DFT results

PET-OMAD-S (machine-learned potential) gives ZrSi₅C₆ (P3m1) a unit cell volume of 135.1 Å³ and a number of atoms in the cell of 12.
PET-OMat-S (machine-learned potential) gives CoNiAs₂ (Pnnm) a unit cell volume of 112.4 Å³ and a number of atoms in the cell of 8.
r²SCAN+U gives Bi₂FePdO₆ (P2₁/c) a unit cell volume of 249.2 Å³ and a number of formula units Z of 2.
PBEsol predicts that PtAl₄Si (P4/mmm) has a unit cell volume (6 atoms) of 104.0 Å³.
r²SCAN+U gives Li₃Ni₄CrO₈ (C2/m) a unit cell volume of 279.4 Å³ and a number of formula units Z of 2.
HSE06 gives ScMoCr₄ (F-43m) a unit cell volume of 320.8 Å³ and a number of formula units Z of 4.
PET-OMat-S (machine-learned potential) gives PbMgSnHgTe₄ (P2/m) a unit cell volume of 251.3 Å³ and a number of atoms in the cell of 8.
MS0 predicts that In2AlP2As (P-3m1) has a unit cell volume (6 atoms) of 118.5 Å³.
r²SCAN+rVV10 predicts that SrIn₃ (I4/mcm) has a unit cell volume of 442.6 Å³ and a number of formula units Z of 4.
HSE12 gives C49 HfSi2 (Cmcm) a unit cell volume of 193.8 Å³ and a number of atoms in the cell of 12.
HSEsol+SOC predicts that TiNbVBi (I4/mmm) has a unit cell volume of 278.6 Å³ and a number of atoms in the cell of 16.
HSE06 predicts that R-Nb₂O₅ has a unit cell volume of 193.9 Å³ and a number of formula units Z of 2.
AM05 gives L21 Ni₂TiGa a unit cell volume of 195.8 Å³, a number of atoms in the cell of 16 and a volume per atom of 12.24 Å³.
r2SCAN predicts that ScZrPd (Cmcm) has a unit cell volume of 233.6 Å³, a number of formula units Z of 4 and a volume per atom of 19.47 Å³.
r²SCAN-L predicts that MnRhCoGe (F-43m) has a unit cell volume of 207.2 Å³ and a number of atoms in the cell of 16.
rSCAN predicts that YCuNiP₂ (I-4m2) has a unit cell volume (10 atoms) of 144.9 Å³.
LDA gives Sr₂Mg₂CdAgSn₄ (C222) a unit cell volume of 514.4 Å³ and a number of formula units Z of 2.
B3LYP gives InTe (Fm-3m) a unit cell volume of 261.0 Å³ and a number of atoms in the cell of 8.
HSE06 predicts that ZnMoO4 (C2/m) has a unit cell volume (48 atoms) of 651.8 Å³ and a volume per atom of 13.58 Å³.
r²SCAN+U predicts that MnTiF8 (Imm2) has a unit cell volume (Z = 2) of 241.2 Å³.
r²SCAN+rVV10 predicts that Sc₂NCl₂ (P-3m1) has a unit cell volume (Z = 1) of 85.25 Å³.
r2SCAN gives Mg2ZnPb2 (P2/c) a unit cell volume of 256.4 Å³, a number of formula units Z of 2 and a volume per atom of 25.64 Å³.
PBEsol+D3(BJ) gives cubic perovskite SrSnO₃ a unit cell volume of 66.15 Å³, a number of formula units Z of 1 and a volume per atom of 13.23 Å³.
r2SCAN predicts that Ca₄Fe₅Ni₆ (P-62m) has a unit cell volume (15 atoms) of 252.3 Å³.
MACE-MPA-0 (machine-learned potential) predicts that ordered GaAs₀.₇₅P₀.₂₅ (P-43m) has a unit cell volume of 183.1 Å³, a number of atoms in the cell of 8 and a volume per atom of 22.89 Å³.
rMS-RPBEl predicts that TiTaNbC₃ (Imm2) has a unit cell volume of 130.4 Å³, a number of formula units Z of 2 and a volume per atom of 10.86 Å³.
PBEsol predicts that Sr₂LiAgTe₂F₂ (P-4m2) has a unit cell volume of 173.3 Å³ and a number of formula units Z of 1.
rev-vdW-DF2 gives MoReS₄ (P-6m2) a unit cell volume (6 atoms) of 105.9 Å³.
MACE-MPA-0 (machine-learned potential) predicts that RuRhAgTi (F-43m) has a unit cell volume of 244.4 Å³, a number of atoms in the cell of 16 and a volume per atom of 15.28 Å³.
PBEsol gives RuFeCoGa (P4/nmm) a unit cell volume of 96.77 Å³ and a number of atoms in the cell of 8.
vdW-DF3-opt1 predicts that W₄Ni₃ (P6/mmm) has a unit cell volume (Z = 1) of 93.54 Å³.
LDA predicts that KBe4As3 (P4/mmm) has a unit cell volume of 131.2 Å³ and a number of atoms in the cell of 8.